Ba2Ga7Si (space group P-4m2) by r²SCAN → E<sub>hull</sub> 32 meV atom⁻¹, cohesive energy per atom 3.31 eV atom⁻¹, Fermi-level density of states 0.24 per eV per atom, band-structure Sommerfeld coefficient γ<sub>band</sub> 5.6 mJ/(mol K²), density 5.92 g/cc